- MnNiF6 (R-3): r2SCAN magnetic moment 5.00 μB per formula unit
- K2NaScCl6 (Fm-3m): r2SCAN+rVV10 magnetic moment 0.00 μB per formula unit
- Na4BCO3 (P-31m): PBE magnetic moment 0.00 μB per formula unit
- AlZnNiSc (F-43m): r2SCAN magnetic moment 0.00 μB per formula unit
- MnSrGeSi (I-4m2): r2SCAN magnetic moment 0.00 μB per formula unit
- Rb2Cu3F8 (C2/m): r2SCAN+U magnetic moment 3.00 μB per formula unit
- RhFrF6 (R-3): BEEF-vdW (remark: other calculations of this phase find no net moment) magnetic moment 2.0 μB per formula unit
- Fe2LaAsF4 (C2/m): r2SCAN+U magnetic moment 0.00 μB per formula unit